First-principles data

NaFeZr2F11 (C2/m) by r²SCAN+U -> magnetic moment 0.00 μB/atom
ZnIn2TeSe3 (P1), N on Se's site, site 1a at 0.39 0.92 0.26 by r²SCAN+rVV10 with HSE06 band edges (remark: further charges may be stable) -> transition level above valence band (0/-1) 0.61 eV, transition level below conduction band (0/-1) 1.05 eV
Ba12Au5In (Immm, No. 71) by r²SCAN -> mean Bader charge (Ba) 0.88 e, mean Bader charge (Au) -1.58 e, mean Bader charge (In) -2.12 e
CoMoTeO6 (P21212, No. 18) by r²SCAN+U+rVV10 -> electrons per atom (filled shells, Co 3d) 7.2, band centre from the valence band top (filled shells, Co 3d) -2.44 eV, electrons per atom (filled shells, Mo 4d) 3.4, band centre from the valence band top (filled shells, Mo 4d) -4.65 eV, electrons per atom (filled shells, Te 5s) 1.4, band centre from the valence band top (filled shells, Te 5s) -8.20 eV